DFT results

r2SCAN shifted to the HSE06 gap + spin-orbit coupling run on Rb2Cd2Po2S (space group C2/m) finished: calculated optical absorption onset relative to Eg = 0.14 eV, photon energy at which the direct absorption coefficient reaches 10 μm⁻¹ = 2.00 eV, direct absorption coefficient at 589 nm = 11 per μm, η_max of an ideal 0.5 μm thick solar cell (direct transitions only) = 29.9 %
r2SCAN+rVV10 shifted to the HSE06 gap run on Ba2In2Se5 (space group Pbca) finished: calculated optical absorption onset relative to Eg = 0.14 eV, photon energy at which the direct absorption coefficient reaches 10 μm⁻¹ = 3.25 eV, direct absorption coefficient at 589 nm = 0.00 per μm, η_max of an ideal 0.5 μm thick solar cell (direct transitions only) = 12.5 %